When Ra2CdRuO6 [Fm-3m, #225] is calculated with r2SCAN, the net magnetic moment μ is 0.00 μB per atom.